LDA run on Y3PSb2 (100) surface [I4/mmm, no. 139], 6.3 Å film (remark: doubtful: it includes the strain energy of another functional's geometry) finished: surface energy = 1.36 J/m2
GGA-PBEsol run on Ir4Cu [I4/m], (101) surface, 6.4 Å film finished: surface energy = 3.22 J/m2
GGA-PBEsol run on VP4 [C2/m], (001) surface, 14.6 Å film finished: surface energy = 1.55 J/m2
r²SCAN run on BaPtSi [P213], (100) surface, ending in Si over Ba finished: surface energy = 1.08 J/m2